PBE gives cubic Li (space group Fm-3m) a volume of the unit cell of 80.91 Å³, a number of atoms in the cell of 4 and a volume per atom of 20.23 Å³. PET-OMat-S (machine-learned potential) predicts that rhombohedral ordered Sn0.5Ge0.5Se (space group R-3m) has a cell volume V (hexagonal axes, 12 atoms) of 302.5 Å³ and a volume per atom of 25.21 Å³. PET-OMat-S (machine-learned potential) gives Mg2Ag2In (space group P4/mbm) a unit cell volume of 204.2 Å³ and a number of formula units Z of 2. r2SCAN+SOC gives tetragonal BiZn3Rh4 (space group I4/mmm) a conventional cell volume of 233.7 Å³ and a number of formula units Z of 2.